According to r2SCAN+U and HSE06, Na2UF6 [P-3, no. 147] has a total (electronic + ionic) dielectric constant of 11.
At the DFT (r2SCAN) level, Mg15Hf [P-6m2] shows an electronic density of states N(E_F) with SO coupling of 0.45 per eV per atom and an E_coh with spin-orbit coupling of 1.94 eV atom⁻¹.